DFT results

compound  space group  theory  result  experiment
Sr3PdSn3Ge2  P-62m  r2SCAN meta-GGA  plasma energy ħω_p 3.87 eV; rms Fermi velocity ⟨v_F²⟩^(1/2) 6.43 ×10⁵ m/s; λ × ρ0 22.7 ×10⁻¹⁶ Ω m²; minimum unscreened plasma frequency 3.33 eV; highest plasma frequency ωp in any direction 4.12 eV; product of bulk resistivity and mean free path (ρ0λ) along the optimal axis 20.6 ×10⁻¹⁶ Ω m²  -
VGaAl2  I4/mmm  r2SCAN meta-GGA  plasma energy ħω_p 1.56 eV; rms Fermi velocity ⟨v_F²⟩^(1/2) 3.27 ×10⁵ m/s; λ × ρ0 78.0 ×10⁻¹⁶ Ω m²; minimum unscreened plasma frequency 1.24 eV; highest plasma frequency ωp in any direction 1.70 eV; product of bulk resistivity and mean free path (ρ0λ) along the optimal axis 71.3 ×10⁻¹⁶ Ω m²  -
bcc silver  -  r2SCAN meta-GGA  plasma energy ħω_p 9.38 eV; rms Fermi velocity ⟨v_F²⟩^(1/2) 14.7 ×10⁵ m/s; λ × ρ0 8.35 ×10⁻¹⁶ Ω m²  Ag (Fm-3m): plasma energy = 9 eV
Tb4RhIn  F-43m  r2SCAN meta-GGA  plasma energy ħω_p 1.41 eV; rms Fermi velocity ⟨v_F²⟩^(1/2) 1.96 ×10⁵ m/s; λ × ρ0 53.2 ×10⁻¹⁶ Ω m²  -